Within r2SCAN+U, TiFeZnLaO$_{6}$ (Pc) is found to have a mean spins with what they induce (Fe) of 5 μB.
The point defect Nb$_\text{Tm}$ in double perovskite NbTmBa$_{2}$O$_{6}$ was studied in HSE (remark: further charges may be stable; 4f levels left out), where its transition level above valence band (+2/+1) equals 3.98 eV, its transition level below conduction band (+2/+1) equals 0.52 eV, its transition level above valence band (+1/-1) equals 4.04 eV and its transition level below conduction band (+1/-1) equals 0.45 eV.
Pd$_{2}$TiCa (P4/mmm) was studied in r²SCAN, where its volume equals 18.6 Å³ per atom.
Within r²SCAN, TiCrAgS$_{4}$ (I2$_{1}$2$_{1}$2$_{1}$) is found to have an electron mass (along a) of 0.36 m_e, an electron mass (along b) of 0.45 m_e and an electron mass (along c) of 1.9 m_e.
Ca2Au2Bi (Cmmm) was studied in r2SCAN+rVV10, where its elastic constant (C11) equals 106 GPa, its elastic constant (C12) equals 46.8 GPa, its elastic constant (C13) equals 32.9 GPa, its elastic constant (C22) equals 123 GPa, its elastic constant (C23) equals 31.9 GPa and its elastic constant (C33) equals 77.2 GPa.
Within r2SCAN-L, RhZrHf$_{4}$ (P4/mmm) is found to have a volume of 20.8 Å³ per atom.
Within r²SCAN, Pd$_{5}$Mg$_{4}$Na (P4/mmm) is found to have a reflectance (450 nm) of 58 %, a reflectance (550 nm) of 64 %, a reflectance (633 nm) of 67 % and a reflectance (650 nm) of 68 %.
AlRh$_{2}$Fe$_{2}$Mn$_{2}$B$_{2}$ (Cmmm) was studied in r²SCAN, where its volume equals 11.1 Å³ per atom.
a (10$\bar{1}$1)-oriented Ga$_{4}$Ti$_{5}$ surface (P6$_{3}$/mcm) (Ga-terminated, with Ti and TiGa beneath and, on the other side, Ti-terminated, with Ga and Ti beneath) was studied in r²SCAN, where its mean surface energy equals 1.86 J/m² and its mean tensile surface stress averaged over directions equals 1.6 N/m.
Within r²SCAN, ordered AgAl$_{0.5}$Ga$_{0.5}$Se$_{2}$ (I$\bar{4}$) (ε$_{biax}$ = +0.8% in the (001) plane) is found to have a hole mass (harmonic mean over directions) of 0.387 m_e, an energy relative to the unstrained cell of 0.479 meV/atom and a mean in-plane stress, positive in tension of 0.400 GPa.
Within r²SCAN, Bi$_{2}$CaO$_{4}$ (C2/c) is found to have an energy of formation of -1.88 eV per atom.
RhZnF$_{6}$ (R$\bar{3}$) was studied in r²SCAN, where its mean phonon frequency (Zn) equals 176 cm-1, its mean phonon frequency (Rh) equals 280 cm-1 and its mean phonon frequency (F) equals 303 cm-1.